| crystal | symmetry | method | result | measured |
|---|---|---|---|---|
| VLu2O5 | #12 | r²SCAN | enthalpy of formation -3.44 eV atom⁻¹ | - |
| ilmenite-type cadmium metatitanate | - | GGA-PBEsol | length of lattice vector a 5.242 Å; c-axis lattice parameter 14.85 Å; mass density 5.873 g/cc; mean nearest-neighbour distance 1.950 Å; average distance from Ti to its 6 nearest neighbors 1.980 Å | a = 5.26, c = 14.94 Å (E2_2 (ilmenite type)), density 5.8 g/cm³ (ilmenite) |